Computed values

band alignment in G0W0 (on r2SCAN's bands) gives the (1110) face of CdBe4Te5 (space group I-4m2) a surface ionisation energy by G0W0 of 6.10 eV and a surface electron affinity by G0W0 at the most stable face of 3.18 eV.
band alignment in G0W0 (on r2SCAN's bands) predicts that the (110) surface of Bi4O7 (space group P-1) has a surface ionisation energy by G0W0 of 5.64 eV, a surface electron affinity by G0W0 of 3.26 eV, a margin for making hydrogen at pH 7 by G0W0 of 0.77 eV, a margin for making oxygen at pH 7 by G0W0 of 0.39 eV and a limiting margin for splitting neutral water by G0W0 at the most stable face of 0.39 eV.